First-principles data

Q: What does r2SCAN+rVV10 give for tellurium(IV) oxide (TeO2) (C2/c, monoclinic)?
A: The shortest Te–O distance is 1.92 Å.

Q: What does r2SCAN+rVV10 give for RbNdTe4 (P4/nbm, tetragonal)?
A: The Rb-site V_zz is -1.54 ×10²¹ V/m², the Rb quadrupolar asymmetry parameter η_Q is 0.00, the Rb quadrupolar coupling magnitude is 4.96 MHz, the highest ν_NQR(Rb) is 2.48 MHz, the Te-site V_zz is 72.6 ×10²¹ V/m² and the Te quadrupolar asymmetry parameter η_Q is 0.15.

Q: What does DFT (PBEsol) give for Al7InO12 (Pm)?
A: The theoretical E_gap is 2.64 eV.

Q: What does DFT (r2SCAN) give for ordered Hf0.5Zr0.5O2 (P21/c, monoclinic) (T/K = 600)?
A: The κ_L along a in a single 100 nm grain is 5.0 W/m-K, the intragrain lattice thermal conductivity along b for a grain size of 100 nm is 4.5 W/m-K and the single-grain lattice thermal conductivity κ_l (c axis, 100 nm grain) is 5.5 W/m-K.

Q: What does rMS-RPBEl give for La2Pd3CuSi4 (P-4m2, tetragonal) (remark: doubtful)?
A: The N(E) within ~0.2 eV of E_F is 0.450 states/eV per atom.

Task: estimate the r2SCAN+rVV10 result for Y4Sb2AsS (P2/m, monoclinic).
Answer: bare Drude plasma energy 3.64 eV, minimum Drude plasma frequency over polarization directions 3.53 eV, lowest plasmon excitation energy 0.95 eV, transparency window width above the plasmon energy 0.00 eV, solar absorptivity of the opaque material 63 % and T_lum (film thickness 10 nm) 43 %

Task: estimate the PET-OMat-S (machine-learned potential) result for ordered InP0.2As0.6Sb0.2 (R3m, rhombohedral).
Answer: frequency of the lowest Γ-point optical mode (negative values denote imaginary frequencies) 26.97 1/cm, mean κ_lat (T = 300 K) 7.285 W/m-K, lattice thermal conductivity perpendicular to the c axis at 300 K 8.138 W/m-K, lattice thermal conductivity in the c direction at 300 K 5.577 W/m-K and average lattice thermal conductivity of the isotopically pure crystal at 300 K 7.299 W/m-K

Task: estimate the DFT (r2SCAN) result for Ba2Fe3B5 (C2, monoclinic).
Answer: formation energy from the elements 0.01 eV/atom

Task: estimate the DFT (r2SCAN) result for MnFeCoAl (F-43m, cubic).
Answer: Bader volume averaged over Mn sites 11.0 Å3, Bader volume averaged over Fe sites 15.6 Å3, Bader volume averaged over Co sites 15.0 Å3 and Bader volume averaged over Al sites 6.1 Å3

Q: What does r2SCAN+rVV10 give for Pm-3m ScAl3(100) on I4/mmm Ba2ZnN2(001) (remark: this method failed a lab check: work of separation)?
A: The work of interfacial separation is 1.81 J m-2.

Task: estimate the DFT (r2SCAN) result for the (010) surface of KAuO2 (Pmmm) (ending in half a plane of K over AuO2).
Answer: surface energy γ 0.29 J m-2

Task: estimate the r2SCAN+U+rVV10 shifted to the HSE06 gap result for Ti2I5Br (Amm2).
Answer: long-wavelength refractive index 2.28, ε_∞ 5.20, refractive index at 589 nm 2.53, long-wavelength refractive-index anisotropy 0.185, birefringence value (Δn) at λ = 589 nm 0.292 and direct absorption onset at α = 1 μm⁻¹ 2.28 eV

Task: estimate the DFT (r2SCAN) result for CaCu5-type YNi5.
Answer: interband contribution to ε_2 at 3 eV 11 and interband contribution to ε_2 at 5 eV 6.3

Task: estimate the hybrid DFT (HSE06) result for MgV4O4(PO4)4 (P-1, triclinic).
Answer: largest sphere-integrated V moment magnitude 0.78 μ_B

Task: estimate the hybrid DFT (HSE06) result for a (0001)-oriented HgAs2 surface (P-3m1, trigonal) (Hg-terminated, with As beneath, from the bulk band edges).
Answer: conduction band minimum below the vacuum level 4.32 eV

Q: What does PBE0 give for a nearest-neighbor Sn_Zn–Sn_Zn pair in B4 zinc(II) oxide (remark: Sn_Zn–Sn_Zn(+4) may not be converged)?
A: The metastable trap level E_t − E_v (3+/4+) is 1.91 eV.